First-principles data

Crystal & Symmetry & System & Theory & Remark & Result & measured \\
\hline
Ag$_{2}$BeGeO$_{4}$ & I$\bar{4}$, #82 & - & r2SCAN meta-GGA & - & heat capacity at 50 K and constant volume 43.2 J/(mol K); heat capacity at 100 K and constant volume 76.8 J/(mol K); heat capacity at 200 K and constant volume 121.6 J/(mol K); heat capacity at 298 K and constant volume 149.6 J/(mol K); heat capacity at 600 K and constant volume 182.4 J/(mol K); heat capacity at 1000 K and constant volume 192.8 J/(mol K) & - \\
Ca3Mg11 & Immm & - & r2SCAN meta-GGA & - & formation energy relative to the convex hull 81 meV atom⁻¹; E$_{coh}$ 1.79 eV/atom; density of states at the Fermi energy 0.57 per eV per atom; γ$_{band}$ 18.8 mJ/(mol K²); theoretical density 1.68 g/cm³ & - \\
Ta6Co6Si & R-3m & - & r2SCAN, harmonic & - & upper edge divided by lower edge of the lowest-frequency gap in the r2SCAN phonon spectrum (set to 1 without a gap) 1.03; zero-point energy (ZPE) calculated with r2SCAN 34.5 meV atom⁻¹; vibrational entropy S$_{vib}$ at 298 K (r2SCAN) 406 J/(mol K) & - \\
uranium molybdenum boride (UMoB$_{4}$) & Pbam, #55 & - & r2SCAN meta-GGA & - & formation energy relative to the convex hull 5 meV atom⁻¹; density of states at the Fermi energy 0.45 per eV per atom; γ$_{band}$ 6.30 mJ/(mol K²); theoretical density 9.89 g/cm³; formation energy with SOC -0.598 eV/atom & - \\
dysprosium nickel silicide (Dy$_{3}$Ni$_{6}$Si$_{2}$) & Im$\bar{3}$m, #229 & - & r2SCAN meta-GGA & - & formation energy relative to the convex hull 0.0 meV atom⁻¹; density of states at the Fermi energy 0.26 per eV per atom; γ$_{band}$ 6.7 mJ/(mol K²); theoretical density 9.04 g/cm³ & - \\
Al2MoO5 & P21/c & - & PET-MAD, harmonic, on a structure that the potential relaxed and DFT didn't & - & upper-to-lower edge frequency ratio of the lowest phonon band gap (machine-learning potential, 1 if no gap) 1; zero-point energy from a machine-learned potential 81.5 meV atom⁻¹; S$_{vib}$ (298 K, MLIP) 104.8 J/(mol K) & - \\
NbPdGa intermetallic & P6$_{3}$/mmc, #194 & - & r2SCAN meta-GGA & - & formation energy relative to the convex hull 72 meV atom⁻¹; E$_{coh}$ 4.91 eV/atom; density of states at the Fermi energy 0.59 per eV per atom; γ$_{band}$ 4.20 mJ/(mol K²); theoretical density 9.51 g/cm³ & - \\
Y3AlO & Pm-3m & - & r2SCAN, harmonic & - & upper edge divided by lower edge of the lowest-frequency gap in the r2SCAN phonon spectrum (set to 1 without a gap) 1.5; zero-point energy (ZPE) calculated with r2SCAN 37.0 meV atom⁻¹; vibrational entropy S$_{vib}$ at 298 K (r2SCAN) 153.0 J/(mol K) & - \\
InAsO$_{3}$ & R3m, #160 & - & r2SCAN meta-GGA & - & entropy of lattice vibrations at 50 K 12.0 J/(mol K); entropy of lattice vibrations at 100 K 35.0 J/(mol K); entropy of lattice vibrations at 200 K 78.5 J/(mol K); entropy of lattice vibrations at 298 K 114.0 J/(mol K); entropy of lattice vibrations at 600 K 189.0 J/(mol K); entropy of lattice vibrations at 1000 K 250.0 J/(mol K) & - \\
amorphous Fe30Co28Ni22Zr20 & - & - & r2SCAN meta-GGA & a learned potential made the glass & lattice vibrational entropy at room temperature 3.84 k_B per atom; zero-point energy per atom 33.1 meV atom⁻¹ & - \\
hexagonal close-packed strontium (Sr) & - & - & r2SCAN meta-GGA & - & lowest optical phonon frequency at Γ (imaginary shown as negative) 41.52 1/cm; directionally averaged linear coefficient of thermal expansion (CTE) at room temperature 18.35 ppm/°C; linear thermal expansivity normal to the c-axis at room temperature 18.39 ppm/°C; linear thermal expansivity along c at room temperature 18.27 ppm/°C; thermodynamic Grüneisen parameter γ$_{th}$ at room temperature 0.894; C$_{p}$ at room temperature 26.01 J/(mol K) & Sr (Fm-3m): linear thermal expansion coefficient 23 10⁻⁶/K, Grüneisen parameter 1; Sr (fcc, Fm-3m): linear thermal expansion coefficient 22.5 10⁻⁶/K (293 K), heat capacity 26.4 J/(mol K) \\
palladium platinum silicide (Pd$_{6}$PtSi) & R$\bar{3}$, #148 & - & r2SCAN meta-GGA & - & formation energy relative to the convex hull 81 meV atom⁻¹; E$_{coh}$ 4.61 eV/atom; density of states at the Fermi energy 0.53 per eV per atom; γ$_{band}$ 9.92 mJ/(mol K²); theoretical density 11.76 g/cm³; formation energy with SOC -0.238 eV/atom & - \\
TiNb$_{2}$Pd$_{8}$ intermetallic & C2/m, #12 & - & r2SCAN meta-GGA & - & formation energy relative to the convex hull 83 meV atom⁻¹; E$_{coh}$ 5.01 eV/atom; density of states at the Fermi energy 0.57 per eV per atom; γ$_{band}$ 14.7 mJ/(mol K²); theoretical density 10.63 g/cm³ & - \\
Rh$_{8}$Co intermetallic & I4/mmm, #139 & - & PBEsol+DMFT & not the ground state & Sommerfeld coefficient γ 41.031 mJ/(mol K²) & - \\
FeCo2AlC & P4/mmm & +2% biaxial strain in the (100) plane & PBEsol+DMFT & - & Sommerfeld coefficient γ 23.710 mJ/(mol K²) & - \\
titanium molybdenum nitride (TiMoN) & P31m, #157 & - & PBEsol+DMFT & - & Sommerfeld coefficient γ 4.026 mJ/(mol K²) & - \\
delafossite CuAlO2 & R-3m & element: Cu & r2SCAN, harmonic & - & upper edge divided by lower edge of the lowest-frequency gap in the r2SCAN phonon spectrum (set to 1 without a gap) 1; zero-point energy (ZPE) calculated with r2SCAN 78.1 meV atom⁻¹; vibrational entropy S$_{vib}$ at 298 K (r2SCAN) 64.4 J/(mol K); Cu phonon band center from r2SCAN 174 1/cm; r²SCAN average force constant of copper 173 N/m; RMS displacement of Cu along one axis at 0 K (r2SCAN) 0.0445 Å & standard entropy 67 J/(mol K) (298 K) \\
CuPt-ordered Ga2PAs & R3m & - & PET-OMAD-S (machine-learned potential) & - & S at 298.15 K 120.28 J/(mol K) & - \\
CrNiRuAl intermetallic & F$\bar{4}$3m, #216 & - & r2SCAN meta-GGA & - & formation energy relative to the convex hull 51 meV atom⁻¹; E$_{coh}$ 4.85 eV/atom; density of states at the Fermi energy 0.46 per eV per atom; γ$_{band}$ 4.28 mJ/(mol K²); theoretical density 7.87 g/cm³ & - \\
Co$_{5}$NiSn$_{6}$ intermetallic & Cmmm, #65 & - & PBEsol+DMFT & - & Sommerfeld coefficient γ 49.72 mJ/(mol K²) & - \\
ErZrSbO5 & Pbcn & - & PET-OMat, harmonic, at constant volume, on a structure that the potential relaxed and DFT didn't & - & harmonic phonon heat capacity at 298 K calculated with a machine-learned potential 159.2 J/(mol K) & - \\
Fe$_{4}$PdPt$_{15}$ intermetallic & P4/mmm, #123 & - & r2SCAN meta-GGA & - & formation energy relative to the convex hull 0.0 meV atom⁻¹; E$_{coh}$ 5.65 eV/atom; density of states at the Fermi energy 0.78 per eV per atom; γ$_{band}$ 37.0 mJ/(mol K²); theoretical density 18.32 g/cm³; formation energy with SOC -0.236 eV/atom & - \\
cesium rubidium neptunium chloride (CsRb$_{2}$NpCl$_{8}$) & P2/m, #10 & - & r2SCAN+rVV10 & - & formation energy relative to the convex hull 114 meV atom⁻¹; E$_{coh}$ 3.56 eV/atom; density of states at the Fermi energy 0.47 per eV per atom; γ$_{band}$ 13.2 mJ/(mol K²); theoretical density 3.22 g/cm³; formation energy with SOC -2.065 eV/atom & - \\
lanthanum zinc selenide (La$_{2}$ZnSe) & Cmcm, #63 & - & r2SCAN+rVV10 & - & formation energy relative to the convex hull 47 meV atom⁻¹; E$_{coh}$ 4.46 eV/atom; density of states at the Fermi energy 0.57 per eV per atom; γ$_{band}$ 5.36 mJ/(mol K²); theoretical density 6.20 g/cm³ & - \\